Simulation summary

When the (20-1) surface of Bi2P4O13 (C2/c) (ending in O over O and 2 O, from the bulk band edges) is calculated with DFT-HSE06, the valence band maximum below the vacuum level is 9.5 eV.
When Sn4S2SeTe (Cm) is calculated with PET-OMAD-S (machine-learned potential), the frequency of the lowest Γ-point optical mode (negative values denote imaginary frequencies) is 14.24 cm^-1.
When Ca4NiZn (C2/c) is calculated with DFT-r2SCAN, the d ln M/d ln V is 3.64 and the bulk modulus B is 25.2 GPa.
When C2H9FeNO7P2 (P-1) is calculated with r²SCAN+U+rVV10, the me* (DOS) is 27 m_e, the effective density of states in the conduction band at 300 K is 3.4e+21 cm⁻³, the energy difference from the first conduction band to the next with the same spin is 0.01 eV, the hole density-of-states effective mass is 19 m_e, the Nv at 300 K is 2.1e+21 cm⁻³ and the energy separation to the next valence band of the same spin is 0.15 eV.
When KTlGeSeS2 (P-1) is calculated with r²SCAN+rVV10, the energy above the convex hull is 10 meV atom⁻¹, the cohesive energy per atom is 3.48 eV per atom, the mass density is 4.51 g/cm3 and the heat of formation with spin-orbit effects included is -0.755 eV per atom.
We ran DFT-HSE06 on Ba2MnP2O8 (C2/m) (+0.8% (001) biaxial strain) (remark: doubtful) and found that its harmonic average of the effective mass of holes over crystal directions is 1.734 m_e.
When rock-salt LaO (Fm-3m) is calculated with DFT-r2SCAN, the mean atomic volume is 17 Å^3/atom.
We ran r²SCAN+rVV10 on K4CdCl6 (R-3c) (at 300 K) and found that its phonon frequency below which 50% of the heat is carried for a grain size of 100 nm is 39 cm^-1 and its phonon frequency below which 90% of the heat is carried for a grain size of 100 nm is 124 cm^-1.
When Hf3Mn4Si4 (Immm) is calculated with DFT-r2SCAN, the electric field gradient (EFG) Vzz at manganese nuclei is -3.57 ×10²¹ V/m², the (Vxx − Vyy)/Vzz at the Mn site is 0.05, the size of the Mn NMR quadrupolar coupling CQ is 28.5 MHz and the highest pure quadrupole resonance frequency of manganese is 8.54 MHz.
We ran an optimally tuned hybrid with spin-orbit coupling on CaLu2O4 (Pnma) and found that its theoretical VBM–CBM gap is 6.2 eV.
When Ge9Si5 (Cm) is calculated with DFT-r2SCAN, the theoretical widest band gap in the vicinity of the Fermi level is 0.711 eV and the theoretical E_LUMO − E_HOMO is 0.711 eV.
When a random alloy of Ga0.25Sc0.75TaO4 (P2/c) is calculated with DFT-r2SCAN, the mean atomic volume is 11 Å^3/atom.
When FrFeI3 (C2/c) is calculated with r²SCAN+U+rVV10, the Fe–I nearest-neighbor distance is 2.82 Å and the Fr–I nearest-neighbor distance is 4.06 Å.
We ran DFT-r2SCAN on Pd2HfGa (Pmmn) and found that its Fermi-level DOS projected onto Pd 4d orbitals (per eV per Pd atom) is 0.39, its Fermi-level DOS projected onto Hf 5d orbitals (per eV per Hf atom) is 0.76, its Fermi-level DOS projected onto Ga 4s orbitals (per eV per Ga atom) is 0.039 and its Fermi-level DOS projected onto Ga 4p orbitals (per eV per Ga atom) is 0.58.
When indium dissolved at low concentration in MnGaGe (P4/nmm) is calculated with DFT-r2SCAN (remark: it replaces Ga), the solution energy E_sol at solute saturation is 0.19 eV and the solute misfit volume is 9.2 Å³ per solute atom.
We ran DFT-r2SCAN on BaPa4O10 (I4/mmm) and found that its net spin moment with SOC is 1.16 μB per formula unit.
When Pt6Ag5 (C2/m) is calculated with DFT-r2SCAN, the ⟨q_Bader⟩(Pt) is -0.18 e and the ⟨q_Bader⟩(Ag) is 0.22 e.
When Rb2DyBiSe4 (P2/m) is calculated with r²SCAN+rVV10 shifted to the HSE06 gap, the n∞ is 2.58, the high-frequency dielectric constant is 6.67, the optical constant n at 589 nm is 2.86, the Δn(λ → ∞) is 0.217, the Δn at 589 nm is 0.345 and the lowest photon energy with direct absorption coefficient α_dir ≥ 1 μm⁻¹ is 2.73 eV.
We ran r²SCAN+D4 on Bi4GeSe4 (P-3m1) and found that its elastic shear modulus is 19 GPa and its modulus of elasticity is 48 GPa.
We ran DFT-r2SCAN on ScTi2Fe3 (P4/mmm) and found that its elastic constant C11 is 142 GPa, its elastic constant C12 is 51.3 GPa, its elastic constant C13 is 67.3 GPa, its elastic constant C33 is 156 GPa, its elastic constant C44 is 31.0 GPa and its elastic constant C66 is 34.2 GPa.
When TiPd5P (P4/mmm) is calculated with DFT-HSE06, the frequency of the lowest Γ-point optical mode (negative values denote imaginary frequencies) is 95.31 cm^-1.
We ran r²SCAN+U on Zr2VO5 (Cc) and found that its largest atomic magnetic moment is 2.15 μ_B, its saturation magnetisation μ_0M_s is 0.00 T and its magnetic energy difference ΔE = E_other − EFM (lowest-energy other order) is -20 meV per magnetic atom.
We ran DFT-HSE06 on NaBa4Ta3O12 (Im-3m) and found that its conduction-band effective mass is 0.77 m_e.
We ran DFT-r2SCAN on the (021) surface of CrB-type HfAl (top layer Al, then Hf) and found that its surface energy γ is 2.0 J/m^2.